Compound	Symmetry	Functional	Atomic volume [A^3/atom]
Cs2At5Cl	P21/m	r2SCAN+rVV10	46.2
TiNb₂B₂	P4/mbm, #127	DFT-PBE	12.3
ZrTeI	R3̄m, #166	r2SCAN+rVV10	31.2
SrMg3P	Pm-3m	DFT-r2SCAN	27.6